At the r²SCAN+rVV10 level, Pnnm CuSe2(010) on P4/nmm LaCuOSe(100) (remark: this method failed a lab check: work of separation) shows a work of interfacial separation of 0.61 J/m^2.
According to r²SCAN+rVV10, a Fe2P-type Pd2Si (11-21)/rhombohedral LiCoO2 (0001) stack (remark: this method failed a lab check: work of separation) has a work of interfacial separation of 0.86 J/m^2.